Calculated properties

Crystal, Symmetry, Theory, DOS(EF) (with SOC) [per eV per atom]
monoclinic Sc6Ge2SiTe3, C2/m, DFT-r2SCAN, 0.14